Simulation summary

We ran r2SCAN on SrIrZnSn [R3m] and found that its ΔH_f is -0.46 eV per atom.
We ran HSE06 on Al5BNP3As2 [Pm] (+2% biaxial strain in the (100) plane, other dimensions held) and found that its computed minimum vertical band gap is 0.730 eV, its E(ε) − E(0) is 10.01 meV atom⁻¹ and its average in-plane stress (σ_xx + σ_yy)/2 (tensile > 0) is 4.396 GPa.
We ran PBEsol on Ge2SiN4 [R3m] and found that its lowest zone-center optical phonon frequency (negative if imaginary) is 146.0 1/cm, its isotropic average of the lattice thermal conductivity tensor at 300 K is 42.34 W/(m·K), its κ_lat ⊥ c at 300 K is 42.26 W/(m·K) and its orientation-averaged phonon thermal conductivity at 300 K for isotopically pure material is 44.56 W/(m·K).
We ran HSE06+BSE on C5H5FBrN [P21/m] and found that its E_B of the lowest-lying direct exciton is 1.095 eV and its lowest bright exciton energy is 2.541 eV.
We ran r2SCAN on La2ZnSn2 [C2/m] and found that its absorptive part of the interband relative permittivity at 0.5 eV is 29, its absorptive part of the interband relative permittivity at 0.75 eV is 35, its absorptive part of the interband relative permittivity at 1 eV is 22, its absorptive part of the interband relative permittivity at 1.25 eV is 21, its absorptive part of the interband relative permittivity at 1.5 eV is 21 and its absorptive part of the interband relative permittivity at 2 eV is 21.
When InAl2P2Sb [Imm2] (on the lattice of InAl2P2As) is calculated with HSE06, the computed E_g is 0.73 eV.
When YCrF6 [Fm-3m] is calculated with PET-OMat-S (machine-learned potential), the lowest zone-center optical phonon frequency (negative if imaginary) is 30.07 1/cm.
We ran r²SCAN+rVV10 on CaLa5Te6 [C2/m] and found that its nearest-neighbour Ca–Te distance is 3.15 angstrom and its nearest-neighbour La–Te distance is 3.22 angstrom.
When AgCuPS4 [I-4] (at 300 K) is calculated with r2SCAN, the ω at 50% κ_ph accumulation (100 nm grains) is 35 1/cm and the ω at 90% κ_ph accumulation (100 nm grains) is 93 1/cm.
When Zn8Ga6Al [R-3] is calculated with r2SCAN, the Zn 3d partial density of states at the Fermi level per eV per Zn atom is 0.009, the Ga 4s partial density of states at the Fermi level per eV per Ga atom is 0.092, the Ga 4p partial density of states at the Fermi level per eV per Ga atom is 0.30 and the Al 3p partial density of states at the Fermi level per eV per Al atom is 0.43.
We ran HSE06 + SOC on ZnAs2 [P21/c] and found that its σ/τ in the direction of maximum conductivity at zero doping and T = 600 K is 0.0012 ×10¹⁸ per Ω m s, its σ/τ in the direction of maximum conductivity at zero doping and T = 900 K is 0.046 ×10¹⁸ per Ω m s, its electrical conductivity divided by relaxation time (undoped, second-best conducting axis, 600 K) is 0.00040 ×10¹⁸ per Ω m s, its electrical conductivity divided by relaxation time (undoped, second-best conducting axis, 900 K) is 0.012 ×10¹⁸ per Ω m s, its electrical conductivity divided by relaxation time (undoped, third-best conducting axis, 600 K) is 0.00025 ×10¹⁸ per Ω m s and its electrical conductivity divided by relaxation time (undoped, third-best conducting axis, 900 K) is 0.0073 ×10¹⁸ per Ω m s.
When beryllium on the germanium site (Be_Ge) in chalcopyrite BeGeN2 (in equilibrium with the phases into which the crystal would decompose) is calculated with r²SCAN with HSE06 band edges, the defect formation enthalpy with the Fermi energy at midgap is 1.90 eV.